GFN1-xTB (tight binding) gives C2 Ge1 Si3 (P3m1) a cell volume V (12 atoms) of 183.6 Å³ and a volume per atom of 15.30 Å³.